Simulation summary

At the DFT-r2SCAN level, GaIr5Fe4 (P4/mmm, no. 123) shows an occupation n_4p per Ga atom of 2.3 and a mean energy of the filled gallium 4p states measured from the Fermi level of -5.48 eV.
At the r²SCAN+rVV10 level, K4Na2AsP (P-6m2) shows an occupation n_3p per P atom of 4.8 and an occupied P 3p band centre relative to the VBM of -0.52 eV.
At the DFT-r2SCAN level, Ir2HfSi (Cmcm) shows an occupation n_5d per Ir atom of 8.0, a mean energy of the filled iridium 5d states measured from the Fermi level of -3.29 eV, an occupation n_5d per Hf atom of 3.1, a mean energy of the filled hafnium 5d states measured from the Fermi level of -2.98 eV, an occupation n_3p per Si atom of 2.8 and a mean energy of the filled silicon 3p states measured from the Fermi level of -4.99 eV.
According to DFT-r2SCAN, Nb3V2W2 (C2/m) has an occupation n_4d per Nb atom of 4.3, a mean energy of the filled niobium 4d states measured from the Fermi level of -1.91 eV, an occupation n_3d per V atom of 3.9, a mean energy of the filled vanadium 3d states measured from the Fermi level of -1.28 eV, an occupation n_5d per W atom of 5.0 and a mean energy of the filled tungsten 5d states measured from the Fermi level of -2.20 eV.
According to r²SCAN+rVV10, C30H18N10PtS6 (P-1) has an occupation n_1s per H atom of 0.7, an occupied H 1s band centre relative to the VBM of -6.03 eV, an occupation n_3p per S atom of 4.1 and an occupied S 3p band centre relative to the VBM of -2.93 eV.
According to r²SCAN+rVV10, Tl3NdDy2Te6 (C2/m) has an occupation n_6s per Tl atom of 1.9, an occupied Tl 6s band centre relative to the VBM of -5.41 eV, an occupation n_6p per Tl atom of 1.0, an occupation n_5d per Nd atom of 1.9, an occupation n_5d per Dy atom of 1.9 and an occupation n_5s per Te atom of 1.7.
At the r²SCAN+rVV10 level, Rb4SnO3 (Cc) shows an occupation n_2p per O atom of 5.2 and an occupied O 2p band centre relative to the VBM of -1.81 eV.
According to DFT-r2SCAN, Pt2NbTi5 (P-4m2, no. 115) has an occupation n_3d per Ti atom of 2.9, a mean energy of the filled titanium 3d states measured from the Fermi level of -1.46 eV, an occupation n_4d per Nb atom of 4.4, a mean energy of the filled niobium 4d states measured from the Fermi level of -1.96 eV, an occupation n_5d per Pt atom of 8.8 and a mean energy of the filled platinum 5d states measured from the Fermi level of -4.19 eV.
At the r²SCAN+rVV10 level, PuNp2Rb3S6 (C2/m, no. 12) shows an occupation n_5f per Pu atom of 5.3, an occupied Pu 5f band centre relative to the VBM of -0.75 eV, an occupation n_3p per S atom of 4.8 and an occupied S 3p band centre relative to the VBM of -3.11 eV.
According to r²SCAN+rVV10, NpAgYS4 (Imma, no. 74) has an occupation n_4d per Ag atom of 9.8, an occupied Ag 4d band centre relative to the VBM of -2.71 eV, an occupation n_4d per Y atom of 1.7, an occupation n_6d per Np atom of 2.3, an occupation n_5f per Np atom of 3.9 and an occupied Np 5f band centre relative to the VBM of -0.78 eV.
According to DFT-r2SCAN, Ga9Fe4La11 (Cmmm, no. 65) has an occupation n_5d per La atom of 2.3, a mean energy of the filled lanthanum 5d states measured from the Fermi level of -1.89 eV, an occupation n_4f per La atom of 0.2, a mean energy of the filled lanthanum 4f states measured from the Fermi level of -1.12 eV, an occupation n_3d per Fe atom of 6.7 and a mean energy of the filled iron 3d states measured from the Fermi level of -2.14 eV.
According to DFT-r2SCAN, Ba2Au3In2 (C2/m) has an occupation n_5p per In atom of 2.3 and a mean energy of the filled indium 5p states measured from the Fermi level of -2.68 eV.
At the DFT-r2SCAN level, CrNdGe3 (P63/mmc, no. 194) shows an occupation n_5d per Nd atom of 2.2, a mean energy of the filled neodymium 5d states measured from the Fermi level of -3.70 eV, an occupation n_3d per Cr atom of 5.2, a mean energy of the filled chromium 3d states measured from the Fermi level of -2.44 eV, an occupation n_4s per Ge atom of 1.4 and a mean energy of the filled germanium 4s states measured from the Fermi level of -9.30 eV.
At the DFT-r2SCAN level, Mg14AlSi (Amm2) shows an occupation n_3p per Al atom of 3.2, a mean energy of the filled aluminum 3p states measured from the Fermi level of -2.88 eV, an occupation n_3p per Si atom of 3.8 and a mean energy of the filled silicon 3p states measured from the Fermi level of -2.88 eV.
According to DFT-r2SCAN, SnAgLa (Pnma, no. 62) has an occupation n_5s per Sn atom of 1.4, a mean energy of the filled tin 5s states measured from the Fermi level of -7.51 eV, an occupation n_5p per Sn atom of 3.2 and a mean energy of the filled tin 5p states measured from the Fermi level of -2.02 eV.
At the DFT-r2SCAN level, Pd3GeAs (Pmc21, no. 26) shows an occupation n_4s per As atom of 1.7, a mean energy of the filled arsenic 4s states measured from the Fermi level of -11.32 eV, an occupation n_4p per As atom of 3.4 and a mean energy of the filled arsenic 4p states measured from the Fermi level of -3.74 eV.
At the r²SCAN+rVV10 level, CdPbI4 (C2/m, no. 12) shows an occupation n_6s per Pb atom of 2.0, an occupied Pb 6s band centre relative to the VBM of -6.93 eV, an occupation n_6p per Pb atom of 1.6, an occupation n_4d per Cd atom of 10, an occupied Cd 4d band centre relative to the VBM of -8.11 eV and an occupation n_5p per I atom of 5.4.
According to DFT-r2SCAN, ZnNi5La12 (Immm, no. 71) has an occupation n_5d per La atom of 2.3, a mean energy of the filled lanthanum 5d states measured from the Fermi level of -1.48 eV, an occupation n_4f per La atom of 0.2, a mean energy of the filled lanthanum 4f states measured from the Fermi level of -1.36 eV, an occupation n_3d per Ni atom of 8.8 and a mean energy of the filled nickel 3d states measured from the Fermi level of -2.15 eV.
At the r²SCAN+U+rVV10 level, Mn3Sb5O9I3 (P-1, no. 2) shows an occupation n_3d per Mn atom of 5.2, an occupied Mn 3d band centre relative to the VBM of -2.80 eV, an occupation n_5s per Sb atom of 1.6, an occupied Sb 5s band centre relative to the VBM of -6.82 eV, an occupation n_5p per Sb atom of 1.6 and an occupied Sb 5p band centre relative to the VBM of -4.09 eV.
At the DFT-r2SCAN level, Ga5InAg6 (C2/m, no. 12) shows an occupation n_4d per Ag atom of 9.8, a mean energy of the filled silver 4d states measured from the Fermi level of -5.26 eV, an occupation n_5s per In atom of 1.2, a mean energy of the filled indium 5s states measured from the Fermi level of -5.72 eV, an occupation n_5p per In atom of 2.2 and a mean energy of the filled indium 5p states measured from the Fermi level of -4.00 eV.
According to DFT-r2SCAN, Sn3IrNi2Sc3 (P-62m, no. 189) has an occupation n_3d per Sc atom of 1.9, a mean energy of the filled scandium 3d states measured from the Fermi level of -2.03 eV, an occupation n_3d per Ni atom of 8.9, a mean energy of the filled nickel 3d states measured from the Fermi level of -1.81 eV, an occupation n_5d per Ir atom of 8.2 and a mean energy of the filled iridium 5d states measured from the Fermi level of -2.92 eV.
At the DFT-r2SCAN level, Ga4SnBi (F-43m) shows an occupation n_5p per Sn atom of 2.0, a mean energy of the filled tin 5p states measured from the Fermi level of -3.13 eV, an occupation n_6s per Bi atom of 1.8, a mean energy of the filled bismuth 6s states measured from the Fermi level of -10.58 eV, an occupation n_6p per Bi atom of 2.7 and a mean energy of the filled bismuth 6p states measured from the Fermi level of -3.01 eV.
According to DFT-r2SCAN, Rh2NiV (R-3m, no. 166) has an occupation n_3d per V atom of 3.8, a mean energy of the filled vanadium 3d states measured from the Fermi level of -2.47 eV, an occupation n_3d per Ni atom of 8.8, a mean energy of the filled nickel 3d states measured from the Fermi level of -2.13 eV, an occupation n_4d per Rh atom of 8.2 and a mean energy of the filled rhodium 4d states measured from the Fermi level of -3.38 eV.
At the r²SCAN+U level, MnMgLa2Sr2O8 (C2/m, no. 12) shows an occupation n_5d per La atom of 1.2, an occupied La 5d band centre relative to the VBM of -2.18 eV, an occupation n_4f per La atom of 0.2, an occupied La 4f band centre relative to the VBM of -1.39 eV, an occupation n_3d per Mn atom of 4.8 and an occupied Mn 3d band centre relative to the VBM of -4.16 eV.